With DFT-r2SCAN, we obtain for Sr2TaN3 (Cmc21) a density of states effective mass for electrons of 0.55 m₀, an effective density of states for electrons at room temperature of 1e+19 per cm³, an energy separation to the next conduction band of 0.27 eV, a valence-band hole effective mass of 4.2 m₀, a DOS effective mass m*_DOS (holes) of 4.5 m₀ and an effective valence band density of states (300 K) of 2.4e+20 per cm³. Calculations on Co substituting for Mg in Nb2Mg3O8 (Cmce) (site 8e at 0.25 0.13 0.25) with r2SCAN with HSE06 band edges yield a zero-phonon line for hole capture in charge state -1 of 4.71 eV, a Franck-Condon shift dFC for capture of a hole by a center of charge -1 of 0.50 eV, a mean energy of the phonons coupled to hole capture by a centre of charge -1 of 84 meV, a Huang–Rhys factor S (lower bound, hole capture, q = -1) of 5.9, a ΔEb (classical, nonradiative hole capture, q = -1) of 8.92 eV and a peak photon energy emitted if hole capture by the -1 charge state is radiative of 4.21 eV. Calculations on Sn3ZnCs2Se8 (P212121) with r2SCANh yield a formation energy per atom of -0.83 eV/atom. Calculations on Cu2InGaS4 (I-42m) with phonons at Γ and the response to a field (r2SCAN) yield an AMSET input static dielectric constant ε0 of 10.7 and an effective polar optical phonon energy of 34 meV. With DFT-r2SCAN, we obtain for Sc4MgFe (F-43m) a d ln μ/d ln V of the magnetic moment μ of 1.41 and a bulk modulus −V(∂P/∂V) of 56.6 GPa. Calculations on MgLiNaCl4 (Imma) with DFT-HSE06 yield an atomic volume of 23.0 Å³ per atom. Calculations on Sc2Tl3SbSe6 (C2/m) with r2SCAN+rVV10 yield a Sb quadrupolar coupling magnitude of 47.0 MHz and a highest zero-field quadrupole resonance frequency of the Sb nuclei of 14.0 MHz. Calculations on SrGeSe2 (Cm) with DFT-HSE06 yield a formation energy per atom of -1.20 eV/atom. Calculations on Mg4Ir2B3 (C2/m) with DFT-r2SCAN yield a shear modulus of 55.1 GPa, an elastic modulus (E) of 145 GPa, a ν of 0.32, a mass density of 6.66 g/cm3, a bulk modulus −V(∂P/∂V) of 127 GPa and a universal anisotropy index A^U of 2.4. Calculations on ScYSi2 (Amm2) with DFT-r2SCAN yield an elastic stiffness C11 of 202 GPa, an elastic stiffness C12 of 69.7 GPa, an elastic stiffness C13 of 30.2 GPa, an elastic stiffness C22 of 173 GPa, an elastic stiffness C23 of 49.1 GPa and an elastic stiffness C33 of 214 GPa. Calculations on β-CrPO4 (Cmcm) with r2SCAN+U (remark: without LO-TO splitting) yield a highest-frequency Γ mode without LO–TO splitting of 1201 cm-1. Calculations on W on Hf's site next to a vacancy of O in monoclinic HfO2 (P21/c) with PBE0 yield a binding energy of the complex (W_Hf⁻¹ + V_O⁻¹ ⇌ (W_Hf-V_O)⁻², > 0 is attractive) of 1.55 eV. Calculations on AlFeNi2 (Fm-3m) with DFT-r2SCAN yield a bare plasma frequency ωpl of 6.55 eV, a root mean square (RMS) electron velocity on the Fermi surface of 4.32 ×10⁵ m/s, a figure of merit ρ0λ of 6.91 ×10⁻¹⁶ Ω m² and a transport spin polarization Pt of 67 %. Calculations on half-Heusler CoNbSb with DFT-r2SCAN yield a n(Sb 5p) per atom summed over filled states of 3.6 and a mean energy of the filled antimony 5p states measured from the Fermi level of -4.91 eV. With r2SCAN+rVV10, we obtain for AlTaO4(001) (Pbcn) with a NdTe(100) (Fm-3m) overlayer a shortest distance across the interface of 2.34 Å and a dipole-induced potential shift at the interface of -1.14 eV. With DFT-r2SCAN, we obtain for Pt6La2GeB (I4mm) a shear modulus of 50.7 GPa, an elastic modulus (E) of 137 GPa, a ν of 0.35, a mass density of 13.9 g/cm3, a bulk modulus −V(∂P/∂V) of 153 GPa and a universal anisotropy index A^U of 0.03.